Simulation summary

Hf2CAs (P6_3/mmc) by LDA => cell volume (8 atoms) 121.2 Å³
EuAgBi (P6_3/mmc) by r2SCAN+rVV10 => unit cell volume 166.6 Å³, number of atoms in the cell 6
Cu4CdIn (F-43m) by r²SCAN => unit cell volume 347.8 Å³, number of formula units Z 4
CaSn2 (P-3m1) by LDA => volume of the conventional unit cell (3 atoms) 85.18 Å³
calcite-type AlBO3 (R-3c) by r²SCAN => unit cell volume (hexagonal axes) 237.0 Å³, number of atoms in the cell 30
Zr2AlN (R-3m) by PBEsol => conventional cell volume (hexagonal axes, 12 atoms) 193.1 Å³, volume per atom 16.09 Å³
CuAl (Pm-3m) by PET-OMAD-S (machine-learned potential) => cell volume (2 atoms) 25.81 Å³
Ag2CuSnS4 (Fmm2) by r²SCAN => conventional cell volume (Z = 4) 707.2 Å³, volume per atom 22.10 Å³